Calculated properties

| Formula | Functional | Remark | Allen-Feldman thermal conductivity at 600 K [W m⁻¹ K⁻¹] |
|---|---|---|---|
| glassy ZnO-SnO2 (44 mol% SnO2, balance ZnO) | r2SCAN+rVV10 | a learned potential made the glass; this method failed its lab check; its conductivities tend to be low | 0.892 |